Within r2SCAN with HSE06 band edges, interstitial oxygen in Ba3Al(BO3)3 (#148) is found to have a zero-phonon transition energy for electron capture by the q = -1 defect of 3.60 eV, a lattice relaxation energy for electron capture by the -1 charge state of 1.63 eV, a mean phonon energy Eph for capture of an electron by the -1 charge state of 82 meV, a lower-bound Huang-Rhys factor for capture of an electron by the defect with charge -1 of 19.8, a classical energy barrier to non-radiative electron capture by the defect in charge state -1 of 0.59 eV and an Eem (radiative e⁻ capture, initial charge -1) of 1.97 eV.
Within HSE06+SOC, mobile electrons in K3(SeO4)F (#140) is found to have a Seebeck coefficient S at T = 600 K and doping concentration 1e+18 cm⁻³ of -517 μV/K, a Seebeck coefficient S at T = 600 K and doping concentration 1e+19 cm⁻³ of -321 μV/K and a Seebeck coefficient S at T = 600 K and doping concentration 1e+20 cm⁻³ of -143 μV/K.
Ir(HF2)F4 (#12) was studied in r2SCAN+rVV10, where its critical temperature for antiferromagnetic order equals 11 K, its mean-field critical temperature equals 17 K, its Curie–Weiss temperature equals -19 K, its width of the magnon spectrum equals 4.7 meV, its maximum magnon velocity equals 3.1 km/s and its lowest spin-wave speed c_min equals 1.2 km/s.
Within HSE06, RaBa4CaIn4NOF25 (#6) is found to have a computed Eg of 2.82 eV.
Holes in BaGeS2 (#14) was studied in HSE06+SOC, where its Seebeck coefficient S at T = 600 K and doping concentration 1e+18 cm⁻³ equals 627 μV/K, its Seebeck coefficient S at T = 600 K and doping concentration 1e+19 cm⁻³ equals 429 μV/K, its Seebeck coefficient S at T = 600 K and doping concentration 1e+20 cm⁻³ equals 236 μV/K and its Seebeck coefficient S at T = 600 K and doping concentration 1e+21 cm⁻³ equals 81 μV/K.
TeS (P1) (-3% biaxial strain in the (001) plane, other dimensions held) was studied in PBEsol, where its softest optical mode frequency at q = 0 (negative if unstable) equals 42.61 cm^-1.
Within HSE06, holes in Ba2DyBiO6 (Fm-3m) is found to have a (PF/τ)_max (300 K) of 58 ×10¹⁰ W/(m K² s), a (PF/τ)_max (600 K) of 100 ×10¹⁰ W/(m K² s) and a (PF/τ)_max (900 K) of 120 ×10¹⁰ W/(m K² s).
CaIrSi2 (#63) was studied in r2SCAN, where its formation energy equals -0.74 eV atom⁻¹.
ZnBe2Te3 (Cc) (at 300 K) was studied in r2SCAN, where its cubic anharmonic force as a percentage of the harmonic force at classical thermal displacements equals 18, its 100 × τ_4ph⁻¹/τ_total⁻¹ for heat-carrying modes equals 7 and its percentage of κ_lat carried by phonon coherences equals 1.
Within r2SCAN, AgP3O8 (#12) is found to have an E above hull of 42 meV per atom, an E_coh per atom of 4.88 eV atom⁻¹ and a ρ of 3.83 g/cc.
Within HSE06, Gd2HfO5 (Cmcm) is found to have an optical dielectric constant of 3.48, a refr. index of 1.87, a birefringence Δn of 0.038, a R (below Eg) of 0.091 and an electronic part of the polarisability (αel) of 13.8 Å³ per formula unit.
C10H22Cl4Se2Sn (#15) was studied in HSE06+D3, where its computed Eg equals 4.00 eV.
Within r2SCAN, the (100) surface plane of Sm2OS2 (#14) (S termination above Sm) is found to have a surface energy per unit area of 0.90 J/m2.
MnTiTeO6 (P-31c) (at 300 K) was studied in r2SCAN+U, where its upper cut-off frequency enclosing 50% of the integrated spectral thermal conductivity κ(ω) for 100 nm grains equals 85 cm^-1 and its upper cut-off frequency enclosing 90% of the integrated spectral thermal conductivity κ(ω) for 100 nm grains equals 258 cm^-1.
Zn0.875Mg0.125O/Mg0.125Cd0.125Zn0.75O grown on ZnO(0001) was studied in HSE06+SOC (remark: this method failed a lab check: barrier for holes), where its Ev(Mg0.125Zn0.875O) - Ev(Mg0.125Cd0.125Zn0.75O) equals -0.032 eV.
La5C2Cl9 (#2) was studied in r2SCAN, where its La 5d orbital occupancy per atom equals 1.6, its La 4f orbital occupancy per atom equals 0.2, its DOS-weighted average of E − E_VBM over occupied La 4f states equals -2.37 eV, its C 2p orbital occupancy per atom equals 3.1, its DOS-weighted average of E − E_VBM over occupied C 2p states equals -2.40 eV and its Cl 3p orbital occupancy per atom equals 5.4.
Within HSE06+SOC, mobile electrons in ordered BaTe0.2S0.8 (#12) is found to have a Seebeck coefficient S at T = 600 K and doping concentration 1e+18 cm⁻³ of -589 μV/K, a Seebeck coefficient S at T = 600 K and doping concentration 1e+19 cm⁻³ of -391 μV/K, a Seebeck coefficient S at T = 600 K and doping concentration 1e+20 cm⁻³ of -202 μV/K and a Seebeck coefficient S at T = 600 K and doping concentration 1e+21 cm⁻³ of -56 μV/K.
Within r2SCAN+rVV10 with HSE06 band edges, SiSe2 (110) on an AgCuS (010) substrate is found to have an Ev(SiSe2) - Ev(AgCuS) of -1.01 eV and an Ec(SiSe2) - Ec(AgCuS) of 0.51 eV.
A neutral aluminum vacancy (site 1 of 2) in Al2B4N5As (#8) (24-atom supercell, elemental reference states) was studied in MACE-MPA-0 (machine-learned potential), where its formation energy equals 2.47 eV.
Within PBEsol, Pd2TeSeS2 (#4) (2/2 SL) is found to have an electron effective mass m* of 0.53 m₀.
Within r2SCAN+rVV10, tetragonal GeO2 (100)/KHgF3 (100) is found to have a work of separation of 1.56 J/m2, a shortest distance across the interface of 1.81 angstrom and an interface dipole potential of 2.63 eV.
Within r2SCAN, lithium tetrachlorocuprate (#12) is found to have an E above hull of 12 meV per atom, an E_coh per atom of 3.24 eV atom⁻¹ and a ρ of 2.72 g/cc.
Cs6BaF8 (#225) was studied in r2SCAN, where its formation energy equals -3.09 eV atom⁻¹.
Mn2AsO6 (#150) was studied in r2SCAN+U (remark: has imaginary modes; may be too low, without LO-TO splitting), where its maximum phonon frequency equals 727 cm^-1.
Within rSCAN, a neutral Si vacancy (next to 4 Mo, 6 Si, 1 Ta and 1 Ti) in TiMo2TaSi4 (Pmm2) (32-atom cell) is found to have a density of states N(E) averaged over approximately EF ± 0.4 eV of 0.515 states/eV per atom.
SrLa2Y (#160) was studied in r2SCAN, where its spontaneous magnetization equals 0.037 T and its spin polarization of the density of states at the Fermi level equals 1 %.
C8H8ClNO (#9) was studied in r2SCAN+rVV10 shifted to the HSE06 gap, where its n∞ equals 1.76, its optical dielectric constant equals 3.09, its RI at 589 nm equals 1.80, its double refraction at long wavelengths equals 0.227, its Δn(589 nm) equals 0.251 and its Abbe value equals 22.
Within r2SCAN+U, AgFe2F8 (C2/m) is found to have a ⟨μ_spin(Ag)⟩ including induced moments of 1 μ_B and a ⟨μ_spin(Fe)⟩ including induced moments of 5 μ_B.
Within r2SCAN+U, thiospinel CuFeCr4S8 (remark: without LO-TO splitting) is found to have a highest optical phonon frequency at Γ of 381 cm^-1.
Within optPBE-vdW, Cu8TiPt2 (#8) is found to have a density of states N(E) averaged over approximately EF ± 0.4 eV of 0.452 states/eV per atom.
Within r2SCAN+rVV10, α-zinc dichloride (300 K) is found to have a median mean free path of heat-carrying phonons of 10 nm, a median phonon group velocity (heat-carrying modes) of 1.6 km/s and a median phonon lifetime (heat-carrying modes) of 5.4 ps.
In3GaAs4 (P-4m2) (on the lattice of In3GaSb4) was studied in LDA, where its softest optical mode frequency at q = 0 (negative if unstable) equals 45.88 cm^-1.